Computed values

SevenNet-0 (machine-learned potential) predicts that BaO<sub>8</sub>S<sub>2</sub>Sr in P-3m1 has a unit cell volume of 210.2 Å³ and a number of formula units Z of 1. DFT-PBEsol gives As<sub>2</sub>GeMg in P3m1 a unit cell volume (Z = 1) of 100.6 Å³. DFT (r2SCAN) gives BBr<sub>3</sub>O<sub>7</sub>Pb<sub>7</sub> in C2/c a unit cell volume of 3148 Å³, a number of formula units Z of 8 and a volume per atom of 21.86 Å³. DFT (r2SCAN) gives Sr4SbAsBr2 in P2_1/m, No. 11 a unit cell volume of 564.9 Å³, a number of formula units Z of 2 and a volume per atom of 35.31 Å³. vdW-DF3-opt2 gives CdGaAlSeS2Te in P1 a unit cell volume of 179.3 Å³ and a number of atoms in the cell of 7. r2SCAN+rVV10 predicts that As<sub>4</sub>CdGe<sub>2</sub>Mg in I-4 has a unit cell volume of 394.4 Å³ and a number of formula units Z of 2. DFT-PBEsol predicts that the Ba-Au-Al-Tl compound Ba<sub>2</sub>Au<sub>6</sub>AlTl<sub>5</sub> in Pm has a unit cell volume of 341.4 Å³, a number of formula units Z of 1 and a volume per atom of 24.39 Å³. DFT (r2SCAN) gives lithium manganese fluoride (Li<sub>2</sub>MnF<sub>6</sub>) in P-3m1 a unit cell volume of 270.8 Å³ and a number of formula units Z of 3. DFT (r2SCAN) predicts that monoclinic WO3 in P21/c has a unit cell volume of 429.1 Å³ and a number of formula units Z of 8. DFT (LDA) predicts that Pb2SSe in P4/mmm has a unit cell volume of 103.3 Å³ and a number of formula units Z of 1. DFT (r2SCAN) predicts that B<sub>2</sub>Ga<sub>5</sub>InO<sub>12</sub> in Pmn2<sub>1</sub> has a unit cell volume of 382.8 Å³ and a number of formula units Z of 2. r2SCAN+rVV10 predicts that SrHfS4 in P21 has a unit cell volume (Z = 2) of 250.0 Å³ and a volume per atom of 20.83 Å³. DFT (r2SCAN) gives Be<sub>13</sub>C<sub>5</sub>N<sub>2</sub> in P4/mmm a unit cell volume of 145.6 Å³ and a number of atoms in the cell of 20. MACE-MPA-0 (machine-learned potential) gives ZrGeO4 in I41md a unit cell volume (Z = 4) of 277.7 Å³. DFT (r2SCAN) predicts that CoNi2 in Cmcm has a unit cell volume (12 atoms) of 127.1 Å³ and a volume per atom of 10.59 Å³. DFT-PBE gives Ga2B3N3As2 in Cm a unit cell volume of 225.5 Å³, a number of formula units Z of 2 and a volume per atom of 11.28 Å³. PET-OMat-S (machine-learned potential) gives the Ti-Mn-Pd compound Ti<sub>3</sub>MnPd<sub>4</sub> in P4/mmm a unit cell volume (Z = 1) of 120.5 Å³ and a volume per atom of 15.06 Å³. DFT (r2SCAN) gives magnesium copper arsenide (MgCuAs) in P4/nmm a unit cell volume (Z = 2) of 98.28 Å³ and a volume per atom of 16.38 Å³. DFT (LDA) predicts that cristobalite-like BO<sub>4</sub>P has a unit cell volume of 117.6 Å³ and a number of formula units Z of 2. rev-vdW-DF2 predicts that Zn4TaNbN6 in Cm has a unit cell volume (24 atoms) of 306.7 Å³ and a volume per atom of 12.78 Å³. DFT-PBEsol predicts that HfTi5Sn4 in P4/m has a unit cell volume of 193.2 Å³ and a number of formula units Z of 1. DFT (LDA) gives the Y-Lu-Al compound Y<sub>3</sub>LuAl<sub>4</sub> in Im-3m a unit cell volume (16 atoms) of 345.2 Å³. PET-OMAD-S (machine-learned potential) gives OSr<sub>2</sub>Te in P4/nmm a unit cell volume of 210.2 Å³ and a number of formula units Z of 2. DFT (r2SCAN) predicts that TcMn2C in Pnma has a unit cell volume (Z = 4) of 178.6 Å³ and a volume per atom of 11.16 Å³.